Simulation summary

compound  symmetry  method  site-resolved magnetic moment (Mn) [μ_B]  site-resolved magnetic moment (U) [μ_B]
Tl2MnU2Se6  C2/m  r2SCAN+rVV10  4.41  2.07